Formula; Space group; Theory; Result
Sr-Ca-Mg compound SrCaMg; #129; DFT (r2SCAN); "ε1 at 633 nm -10; imaginary permittivity ε″ at 633 nm 4.6"
KSrScCl6; P-31c; r2SCAN+rVV10; energy separation between the two highest valence bands 0.00 eV